Simulation summary

## tetragonal BrF₂K₂Na (P4/mmm, No. 123)
r2SCAN results
formation energy: -2.59 eV/atom

## rhombohedral Br₆LiNaSn₂ (R3, No. 146)
HSE06 results
formation energy: -1.20 eV/atom

## trigonal Al₃As₃S₂SeSi₃ (P31m, No. 157)
rVV10 results
formation energy: -0.49 eV/atom

## tetragonal Cs₃OSb (P4̄m2, No. 115)
r2SCAN results
formation energy: -0.97 eV/atom

## trigonal InMg₂Pd₃ (P3̄m1, No. 164)
r2SCAN results
formation energy: -0.71 eV/atom

## trigonal Ca₃OSn₂Sr₃ (P3m1, No. 156), 1 + 1 superlattice
PBEsol results
formation energy: -1.05 eV/atom

## monoclinic Rh₂Ti₂Zn₃ (C2/m, No. 12)
r2SCAN results
formation energy: -0.54 eV/atom

## CaPdAl6 (P4/mmm)
HSE06 results
remark: doubtful: it includes the strain energy of another functional's geometry
formation energy: -0.45 eV/atom

## orthorhombic AlB₂Ti₂ (Cmmm, No. 65)
r2SCAN results
formation energy: -0.82 eV/atom

## tetragonal NbTi (P4/nmm, No. 129)
r2SCAN results
formation energy: 0.04 eV/atom

## orthorhombic In₃IrSr (Imma, No. 74)
r2SCAN results
formation energy: -0.36 eV/atom

## tetragonal Ni₂PtZn (P4/mmm, No. 123)
r2SCAN results
formation energy: -0.26 eV/atom

## orthorhombic AuCu₃Y₂ (Fmmm, No. 69)
r2SCAN results
formation energy: -0.42 eV/atom

## tetragonal Cd₂CuInS₄ (I4̄2m, No. 121)
LDA results
remark: doubtful: it includes the strain energy of another functional's geometry
formation energy: -0.61 eV/atom

## orthorhombic F₂NP (Cmc2₁, No. 36)
r2SCAN+rVV10 results
formation energy: -1.96 eV/atom

## orthorhombic O₃RbSb (Pnn2, No. 34)
r2SCAN+rVV10 results
formation energy: -1.81 eV/atom

## Sr3CaHf4O12 (Pm)
r2SCAN results
formation energy: -3.65 eV/atom

## tetragonal CdCrO₈Pa₂ (I4̄, No. 82)
r2SCAN results
formation energy: -2.97 eV/atom

## tetragonal Cd₂Sb₄SiSn (I4̄, No. 82)
r2SCAN results
formation energy: -0.04 eV/atom

## rhombohedral Li₂NbSe₆Ta (R3, No. 146)
MACE-MPA-0 (machine-learned potential) results
formation energy: -0.73 eV/atom

## Cs8AgAuBr6 (Immm)
PBEsol results
formation energy: -1.42 eV/atom

## orthorhombic B₂ScW (Amm2, No. 38)
RPA@r2SCAN results
formation energy: -0.55 eV/atom

## orthorhombic HfPTa₂ (Cmcm, No. 63)
r2SCAN results
formation energy: -0.80 eV/atom

## trigonal PtSe₂Te₂Zr (P3̄m1, No. 164)
HSE06+D3(BJ) results
remark: doubtful: it includes the strain energy of another functional's geometry
formation energy: -0.96 eV/atom